| crystal | symmetry | method | ħω_p [eV] | rms electron group velocity at EF [×10⁵ m/s] | electrical resistivity times electron MFP [×10⁻¹⁶ Ω m²] | plasma frequency along the direction where it is lowest [eV] | plasma frequency along the direction where it is highest [eV] | figure of merit ρλ along the optimal transport axis [×10⁻¹⁶ Ω m²] |
|---|---|---|---|---|---|---|---|---|
| GdMgAu | P-62m, no. 189 | r²SCAN | 2.12 | 2.42 | 30.7 | 1.99 | 2.35 | 24.8 |
| Ca2MgPd3As4 | P-4m2 | r²SCAN | 3.25 | 4.21 | 21.9 | 2.53 | 3.55 | 18.7 |